{"formula": "triclinic potassium orthostannate", "sg": "P-1", "case": "Er_K, Wyck. 2i, x/a = 0.27, y/b = 0.01, z/c = 0.94", "xc": "hybrid DFT (HSE06)", "remark": "further charges may be stable; 4f levels left out", "(2+/1+) double donor level above the valence band [eV]": 3.39, "(2+/1+) double donor level below the conduction band [eV]": 0.61, "(1+/0) donor level above the valence band [eV]": 3.50, "(1+/0) donor level below the conduction band [eV]": 0.51}